formula  symmetry  theory  remark  result
strontium yttrium gold selenide (SrYAuSe3)  Cmcm  DFT (PBEsol)  doubtful  direction-averaged optical dielectric constant 8.828; direction-averaged n(0) 2.971
Sn2TiSrBa2O9  P-3m1  DFT (r2SCAN)  -  direction-averaged optical dielectric constant 4.543; direction-averaged n(0) 2.131; double refraction (ne − no) -0.015
yttrium gallium nitride (YGa3N4)  Pmm2  DFT-LDA  -  direction-averaged optical dielectric constant 6.750; direction-averaged n(0) 2.598
magnesium aluminum tin oxide (MgAl2SnO6)  R3  EV93  -  direction-averaged optical dielectric constant 3.461; direction-averaged n(0) 1.860; double refraction (ne − no) -0.037
ordered GaP0.75As0.25  P3m1  r²SCAN+D4  -  direction-averaged optical dielectric constant 9.586; direction-averaged n(0) 3.096
AlPS4  C2/m  HLE16  -  direction-averaged optical dielectric constant 4.476; direction-averaged n(0) 2.116
Ca4SbCl5  Immm  DFT (PBEsol)  doubtful  direction-averaged optical dielectric constant 4.448; direction-averaged n(0) 2.109
hafnium lead oxide (HfPbO4)  I41/a  SOGGA  -  direction-averaged optical dielectric constant 6.652; direction-averaged n(0) 2.579